Computed values

At the HSE06+D3 level, C49 ZrSi2 shows a unit cell volume (12 atoms) of 189.4 Å³. According to r²SCAN+D3(BJ), Ag1 In1 P2 Se6 (P-31c, No. 163) has a unit cell volume of 488.4 Å³ and a number of atoms in the cell of 20. According to r2SCAN, Au9 In1 Sn2 (P4/mmm, No. 123) has a unit cell volume (Z = 1) of 226.0 Å³. At the BEEF-vdW level, Ag5ZnAs (P4/mmm) shows a unit cell volume of 137.7 Å³, a number of atoms in the cell of 7 and a volume per atom of 19.68 Å³. According to r2SCAN, Co3 Th1 (Cmcm, No. 63) has a unit cell volume of 258.1 Å³ and a number of atoms in the cell of 16. According to SevenNet-l3i5 (machine-learned potential), Lu1 N2 Sc1 (P4/mmm, No. 123) has a unit cell volume (4 atoms) of 50.12 Å³. At the PBEsol level, Ge2 Hf1 Ru4 Si2 Zr2 (Immm, No. 71) shows a unit cell volume (Z = 2) of 345.1 Å³. At the r2SCAN level, half-Heusler LiAlSi shows a unit cell volume (12 atoms) of 207.2 Å³. According to r²SCAN+D3(BJ), F5 S2 Si1 (C2/m, No. 12) has a unit cell volume (Z = 2) of 226.9 Å³ and a volume per atom of 14.18 Å³. At the PET-OMat-S (machine-learned potential) level, SrMgAu2 (P4/mmm) shows a unit cell volume (Z = 1) of 93.12 Å³. According to r2SCAN, F6 Hg1 Mg1 Rb2 (P4/mmm, No. 123) has a unit cell volume (10 atoms) of 159.1 Å³. At the r2SCAN level, Ca2 Hf1 O4 (Pbca, No. 61) shows a unit cell volume (28 atoms) of 385.0 Å³. At the r2SCAN level, Bi1 Li1 O3 (Pccn, No. 56) shows a unit cell volume (Z = 8) of 470.0 Å³. According to r²SCAN+rVV10, Nb2 O10 Sr5 (P2_1, No. 4) has a unit cell volume of 517.1 Å³, a number of atoms in the cell of 34 and a volume per atom of 15.21 Å³. At the r²SCAN+rVV10 level, O10 Pb2 Sr2 Ti3 (Fmm2, No. 42) shows a unit cell volume (Z = 4) of 871.8 Å³. According to PBEsol, Li2CdSiSe4 (I-4) has a unit cell volume of 383.6 Å³ and a number of atoms in the cell of 16.